First-principles data

BaSr2V2O6 (C2/m, no. 12) | PBE+U (remark: another spin order may be lower) | magnetic moment: 4.00 μB/formula unit
potassium monoferrite (I-42d, no. 122) | HSE | magnetic moment: 0.00 μB/formula unit
FeRhAu (P4/nmm, no. 129) | rMS-RPBEl (remark: another spin order may be lower) | magnetic moment: 3.14 μB/formula unit
Cu3ZnF8 (Cmmm, no. 65) | GGA-PBE (remark: another spin order may be lower) | magnetic moment: 3.00 μB/formula unit
Nb5B2P (I4/mcm, no. 140) | r²SCAN | magnetic moment: 0.00 μB/formula unit
NbMoSeTe3 (P3m1, no. 156) | optB88-vdW (remark: doubtful: a missing or small moment may come from starting with too little spin, or none) | magnetic moment: 0.05 μB/formula unit
Rb3Li4Mg4H5F10 (Amm2, no. 38) | r2SCAN+rVV10 | magnetic moment: 0.00 μB/formula unit
Mn5B3 (I4/mcm, no. 140) | r²SCAN | magnetic moment: 8.61 μB/formula unit
Fe7Al2 (P-3m1, no. 164) | PBEsol+SOC | magnetic moment: 13.93 μB/formula unit
AgFe11O17 (Cm) | PBE+U (remark: another spin order may be lower) | magnetic moment: 4.99 μB/formula unit
Ni2TaSi (Cmcm, no. 63) | r²SCAN | magnetic moment: 0.00 μB/formula unit
NaCeTiO4 (P4/nmm, no. 129) | r2SCAN+U | magnetic moment: 1.00 μB/formula unit
wurtzite-derived Mg2PN3 | r2SCAN+rVV10 | magnetic moment: 0.00 μB/formula unit
LaZnPO (P3m1, no. 156) | r²SCAN | magnetic moment: 0.00 μB/formula unit
ErPdPb (P-62m, no. 189) | GGA-PBE (remark: 4f moments left out) | magnetic moment: 0.00 μB/formula unit
MnFe3 (Pmm2, no. 25) | r²SCAN | magnetic moment: 12.1 μB/formula unit
D022 titanium trialuminide | r²SCAN | magnetic moment: 0.00 μB/formula unit
platinum ditelluride (Pnnm, no. 58) | r²SCAN | magnetic moment: 0.00 μB/formula unit
NiClI (R3m) | SCAN (remark: other calculations of this phase find no net moment) | magnetic moment: 2.00 μB/formula unit
Fe2GeSi (P-6m2, no. 187) | GGA-PBE (remark: another spin order may be lower) | magnetic moment: 2.29 μB/formula unit
CrMoN2 (P-3m1, no. 164) | r²SCAN (remark: doubtful; other calculations of this phase find no net moment) | magnetic moment: 1.62 μB/formula unit
LiPbVF6 (P-31c, no. 163) | r²SCAN (remark: another spin order may be lower) | magnetic moment: 2.00 μB/formula unit
ThPtAl6 (P4/mmm, no. 123) | r²SCAN | magnetic moment: 0.00 μB/formula unit
InAlS3 (Cmc21, no. 36) | r2SCAN+rVV10 | magnetic moment: 0.00 μB/formula unit
LaUAs2 (P4/mmm, no. 123) | r2SCAN+SOC (remark: doubtful: the cells may be in different spin or electronic states, so their differences needn't come from the stated change; another spin order may be lower) | magnetic moment: 2.28 μB/formula unit
GaAl4Se4S4 (F-43m, no. 216) | r2SCAN+rVV10 | magnetic moment: 0.00 μB/formula unit
MnFeCo3 (C2/m, no. 12) | r²SCAN | magnetic moment: 11.76 μB/formula unit
Eu3SnO (Pm-3m) | r²SCAN | magnetic moment: 21.01 μB/formula unit
Hf6CoTe2 (P-62m, no. 189) | r2SCAN+rVV10 | magnetic moment: 0.00 μB/formula unit
NaAlH4 (I-4) | GGA-PBEsol | magnetic moment: 0.00 μB/formula unit
ZnPtCrO3 (P-1) | r2SCAN+U | magnetic moment: 0.00 μB/formula unit
KNaRe2O8 (I-4, no. 82) | r²SCAN | magnetic moment: 0.00 μB/formula unit